DFT results

Task: estimate the r2SCAN+rVV10 with HSE06 band edges result for P-4m2 Si₃Ge(110) [diamond structure (100)] on Pm-3m KZnF₃(100).
Answer: valence band step from KZnF₃ to Si₃Ge 2.99 eV and conduction band step from KZnF₃ to Si₃Ge -2.56 eV

Task: estimate the r2SCAN+rVV10 with HSE06 band edges result for Pm-3m Rb₃AuO(110) on Pbam Bi₂Al₄O₉(010).
Answer: valence band step from Bi₂Al₄O₉ to Rb₃AuO 2.53 eV and conduction band step from Bi₂Al₄O₉ to Rb₃AuO -0.35 eV

Task: estimate the r2SCAN+rVV10 with HSE06 band edges result for Fm-3m NaI(110) on C2/m BaBiO₃(111).
Answer: valence band step from BaBiO₃ to NaI -1.42 eV and conduction band step from BaBiO₃ to NaI 2.46 eV

Q: What does r2SCAN+rVV10 with HSE06 band edges give for P4₂/mmc PtS(112) on Cmc2₁ Zn₂PN₃(100)?
A: The valence band step from Zn₂PN₃ to PtS is 0.737 eV and the conduction band step from Zn₂PN₃ to PtS is -1.91 eV.

Task: estimate the r2SCAN+rVV10 with HSE06 band edges result for R-3m LiRhO₂(0001) on I-42d CuAlS₂(101).
Answer: valence band step from CuAlS₂ to LiRhO₂ 0.962 eV and conduction band step from CuAlS₂ to LiRhO₂ 1.21 eV

Q: What does r2SCAN+rVV10 with HSE06 band edges give for Fd-3m MgAl₂O₄(100) on I4/mmm Ba₂ZnN₂(001)?
A: The valence band step from Ba₂ZnN₂ to MgAl₂O₄ is -4.39 eV and the conduction band step from Ba₂ZnN₂ to MgAl₂O₄ is 1.70 eV.

Task: estimate the r2SCAN+rVV10 with HSE06 band edges result for P4/nmm BaHBr(101) on F-43m ZnSe(110).
Answer: valence band step from ZnSe to BaHBr -1.23 eV and conduction band step from ZnSe to BaHBr 0.51 eV

Q: What does r2SCAN+rVV10 with HSE06 band edges give for P6₃mc AlN(11-20) on R-3m KDyS₂(10-14) (remark: 4f levels left out)?
A: The valence band step from KDyS₂ to AlN is -0.56 eV and the conduction band step from KDyS₂ to AlN is 1.92 eV.

Task: estimate the r2SCAN+rVV10 with HSE06 band edges result for P-3m1 TiS₂(0001) on C2/m Ga₂O₃(100).
Answer: valence band step from Ga₂O₃ to TiS₂ 1.69 eV and conduction band step from Ga₂O₃ to TiS₂ -1.86 eV

Task: estimate the r2SCAN+rVV10 with HSE06 band edges result for P21 HfZrO4(001) [ferroelectric hafnia (100)] on I4/mmm Ba2ZrS4(001).
Answer: valence band step from Ba₂ZrS₄ to HfZrO₄ -2.09 eV and conduction band step from Ba₂ZrS₄ to HfZrO₄ 2.26 eV

Q: What does r2SCAN+rVV10 with HSE06 band edges give for P63/mmc WSe2(0001) on Fm-3m BaO(100)?
A: The valence band step from BaO to WSe₂ is -0.215 eV and the conduction band step from BaO to WSe₂ is -2.03 eV.

Q: What does r2SCAN+rVV10 with HSE06 band edges give for Pm-3m CsPbBr3(100) on P63mc InN(11-20)?
A: The valence band step from InN to CsPbBr₃ is 0.866 eV.